Calculated properties

compound  symmetry  method  formation energy [eV/atom]
NiAlCu2  I-4m2  MACE-MPA-0 (machine-learned potential)  -0.28
InCu₄Li  F4̄3m  r2SCAN  -0.11
SnCdCu₂Te₃Se  Cm  r2SCAN+rVV10  -0.28
Cs₂NaMnC₆N₆  P2₁/c  r2SCAN  -0.21
ZnAg₅  P6̄m2  PET-MAD-S 1.6 (machine-learned potential)  -0.01
Mn8Pt7Si  I4/mmm  r2SCAN  -0.67
MgTe5  C2  r2SCAN+rVV10  -0.26
WZrS2Se2  P3m1  rev-vdW-DF2  -0.96
Rh₂CoRb₃Se₆  C2/m  r2SCAN  -0.78
ScCa₂AsO₆  Fm3̄m  PBEsol  -2.68
NaAcC₂N₄  I422  r2SCAN  -0.81
Sn₂Nb₂S₇Se  P3m1  rVV10  -0.74
NpUSr₂O₆  P2₁/c  r2SCAN+U  -3.44
CuNi₅  P4/mmm  SevenNet-0 (machine-learned potential)  0.03
Cu₁₂Ni₅La₂  R3̄m  r2SCAN  -0.11
ZrLiCsS₃  Cmcm  r2SCAN  -1.74